Simulation summary

Y3GaSi3 in Imm2 by r²SCAN → nearest neighbours (Ga–Si) 2.38 Å, nearest neighbours (Si–Si) 2.42 Å, nearest neighbours (Y–Si) 2.95 Å
SrTiN2 in No. 166 by LDA → lowest optical phonon at the zone centre (negative if imaginary) -92.64 cm⁻¹
Mn3PtC in No. 115 by SevenNet-0 (machine-learned potential) (remark: doubtful) → volume 12.3 Å³ per atom
VMn3Ru4 in No. 47 by r²SCAN → permittivity at 633 nm (ε1) 6.4, permittivity at 633 nm (ε2) 35
Ag2MgSiSe3S in Cm by r²SCAN (remark: signs depend on the cell's orientation) → Pockels coefficient (r51) 1.96 pm/V, Pockels coefficient (r42) -1.78 pm/V, Pockels coefficient (r13) 1.26 pm/V, Pockels coefficient (r23) -1.13 pm/V, Pockels coefficient (r11) -0.33 pm/V, Pockels coefficient (r62) 0.32 pm/V
Al3N2Sb in P3m1 by PBEsol → lowest optical phonon at the zone centre (negative if imaginary) -40.55 cm⁻¹
cubic ScAs(100)/rhombohedral CaCO3(10-14) stack by r²SCAN+rVV10 → shortest distance across 2.19 Å, interface dipole 1.09 eV
Y2FeIn in No. 123 by r²SCAN → electrons per atom (filled shells, In 5p) 2.3, band centre from the Fermi level (filled shells, In 5p) -1.94 eV
CrAl2 in No. 62 by r²SCAN → plasma frequency 3.52 eV, rms Fermi velocity 4.00 ×10⁵ m/s, resistivity times mean free path 17.0 ×10⁻¹⁶ Ω m², lowest plasma frequency 2.07 eV, highest plasma frequency 4.20 eV, resistivity times mean free path along best axis 12.9 ×10⁻¹⁶ Ω m²
AlPSe4 in P-42c by r²SCAN and r²SCAN+rVV10 → static permittivity 6.9
BaSnZnSb2 in No. 36, at p = 1 GPa by r²SCAN → lowest optical phonon at the zone centre (negative if imaginary) 46.17 cm⁻¹
Ta3Mo(PO4)6 in No. 146 by r²SCAN+U → electron density of states mass 7.5 m_e, effective density of conduction states at 300 K 5.2e+20 per cm³, distance to the next conduction band of its spin 0.00 eV, distance to the conduction bottom of the other spin 0.01 eV, hole density of states mass 20 m_e, effective density of valence states at 300 K 2.3e+21 per cm³